DFT (PBEsol) gives monoclinic Hg2SnCs2Te4 (C2/m, #12) a cell volume (18 atoms) of 660.3 Å³.

r²SCAN+rVV10 predicts that SrAg2Se2 (P-3m1) has a cell volume of 121.8 Å³, a number of atoms in the cell of 5 and a volume per atom of 24.35 Å³.

DFT (PBE) gives orthorhombic Ga2Cr3W3 (Pmm2, #25) a cell volume of 112.7 Å³, a number of atoms in the cell of 8 and a volume per atom of 14.09 Å³.

PET-MAD-S 1.6 (machine-learned potential) gives monoclinic Bi2CaAg4 (C2/m, #12) a cell volume (Z = 2) of 327.3 Å³.

r2SCAN meta-GGA predicts that TlMgF5 (C2/c) has a cell volume of 388.6 Å³ and a number of atoms in the cell of 28.

r²SCAN+rVV10 gives Cd2ZnSe3 (Imm2) a cell volume (12 atoms) of 314.9 Å³.

DFT (PBE) gives trigonal Sc2YN3 (P-3m1, #164) a cell volume (Z = 1) of 74.98 Å³.

DFT-LDA gives trigonal TiW3C2Ge2 (P3m1, #156) a cell volume of 102.3 Å³ and a number of atoms in the cell of 8.

DFT (PBEsol) predicts that rhombohedral AlScN2 (R-3m, #166) has a cell volume (hexagonal axes) of 116.9 Å³ and a number of formula units Z of 3.

r2SCAN meta-GGA gives monoclinic Ga2MgGeO6 (C2/c, #15) a cell volume of 422.0 Å³ and a number of formula units Z of 4.

TM gives ZrNbSb (I4/mmm) a cell volume (Z = 4) of 249.1 Å³.

r2SCAN meta-GGA gives cubic BeZn3Te4 (P-43m, #215) a cell volume of 216.1 Å³ and a number of formula units Z of 1.

AM05 gives trigonal Zn3MgS4 (P3m1, #156) a cell volume of 160.4 Å³ and a number of formula units Z of 1.

r2SCAN meta-GGA predicts that tetragonal BiZrBaNaO6 (P42/mmc, #131) has a cell volume of 289.9 Å³, a number of atoms in the cell of 20 and a volume per atom of 14.50 Å³.

PET-OMAD-S (machine-learned potential) gives orthorhombic MoWTa2P4 (Pmm2, #25) a cell volume (8 atoms) of 118.0 Å³ and a volume per atom of 14.75 Å³.

r2SCAN meta-GGA gives hexagonal Ru47Re8Ca (P-6m2, #187) a cell volume of 772.2 Å³ and a number of atoms in the cell of 56.